Simulation summary

According to r2SCAN meta-GGA, CrY6Ge2S14 in P1, No. 1 has a stiffness coefficient c24 of -0.2 GPa, a stiffness coefficient c25 of 3.0 GPa, a stiffness coefficient c26 of -1.9 GPa, a stiffness coefficient c34 of 0.4 GPa, a stiffness coefficient c35 of -1.9 GPa and a stiffness coefficient c36 of 1.0 GPa.
According to r2SCAN+rVV10, BiZnSr2N in P2_1/m, No. 11 (at 300 K) has a phonon frequency below which 50% of the heat is carried for a grain size of 100 nm of 46 cm-1 and a phonon frequency below which 90% of the heat is carried for a grain size of 100 nm of 109 cm-1.
At the OFR2 level, RuFeK2O6 in R3m, No. 160 (-0.5% uniaxial strain along [0001]) shows a computed bandgap of 0.00 eV.
At the r2SCAN meta-GGA level, Ba2IrO3 in Immm shows an average Bader volume per Ba atom of 23.2 Å3, an average Bader volume per Ir atom of 19.0 Å3 and an average Bader volume per O atom of 13.1 Å3.
According to r2SCAN+rVV10 and r2SCAN, Zn2HgSe3 in Cc, No. 9 (remark: signs depend on the cell's orientation) has a piezoelectric modulus e11 of -0.17 C/m², a piezoelectric modulus e12 of 0.17 C/m², a piezoelectric modulus e13 of -0.02 C/m², a piezoelectric modulus e15 of -0.12 C/m², a piezoelectric modulus e24 of -0.14 C/m² and a piezoelectric modulus e26 of 0.17 C/m².
According to r2SCAN+U, CrGeWO6 in P4_2nm, No. 102 (at 600 K) has a phonon frequency below which 50% of the heat is carried for a grain size of 100 nm of 102 cm-1 and a phonon frequency below which 90% of the heat is carried for a grain size of 100 nm of 299 cm-1.
According to r2SCAN meta-GGA, Zn4Pd13Nd6 in Im-3m, No. 229 has an average Bader volume per Nd atom of 19.4 Å3, an average Bader volume per Pd atom of 20.4 Å3 and an average Bader volume per Zn atom of 15.6 Å3.
According to r2SCAN meta-GGA, Mg2SnZn2Te5 in I-4m2 has a formation energy of -0.60 eV per atom.